At the r2SCAN+rVV10 level, Cs2AgScI6 (Fm-3m) shows an electron effective mass m* of 1.70 m0.

At the r2SCAN+SOC level, NaAuI6 (P-1) shows an electron effective mass m* of 1.40 m0.

At the GGA-PBEsol level, Na3ClBr2 (P-3m1) shows an electron effective mass m* of 0.33 m0.

At the r2SCAN+rVV10 level, HgCd4Cl8 (C2/m) shows an electron effective mass m* of 0.82 m0.

According to r2SCAN+D4, C2H8BrN (C2/m) has an electron effective mass m* of 0.92 m0.

At the OFR2 level, ordered AgAlS0.5Se1.5 (C2) shows an electron effective mass m* of 0.17 m0.

According to r2SCAN+D3(BJ)-ATM, CdZrO3 (Pnma) has an electron effective mass m* of 0.37 m0.

According to r²SCAN, BaBe(AsO4)F (Cc) has an electron effective mass m* of 0.55 m0.

At the r²SCAN level, Na3Sc2NpSe6 (C2/m) shows an electron effective mass m* of 0.79 m0.

At the r2SCAN+D3(BJ) level, ordered MgS0.25Te0.75 (P3m1) shows an electron effective mass m* of 0.27 m0.

At the GGA-PBEsol level, NaAg3HfTe4 (P-43m) shows an electron effective mass m* of 0.57 m0.

According to r²SCAN, Ca2Ge(PO4)2·2H2O (P-1) has an electron effective mass m* of 1.90 m0.

According to r²SCAN, 15R-SiC has an electron effective mass m* of 0.36 m0. Experimentally, SiC (R3m) has an electron mass of 1 m_e (15R).

According to r2SCAN+rVV10, K3TlIn2Br6 (C2/m) has an electron effective mass m* of 0.45 m0.

According to AM05, ordered K0.2Na0.8Br (Immm) has an electron effective mass m* of 0.34 m0.

At the r2SCAN+rVV10 level, SnGeSe3 (P21/c) shows an electron effective mass m* of 0.60 m0.